{"formula": "Cl2 H2 Zn1", "sg": "P42/mmc, no. 131", "xc": "r2SCAN+rVV10", "electric field gradient Vzz at Zn [×10²¹ V/m²]": 0.59, "Zn-site field-gradient asymmetry parameter": 0.00, "Zn NQCC (absolute value) [MHz]": 1.73, "position of the highest-frequency peak in the zinc NQR spectrum [MHz]": 0.518, "electric field gradient Vzz at H [×10²¹ V/m²]": 3.23, "H-site field-gradient asymmetry parameter": 0.00}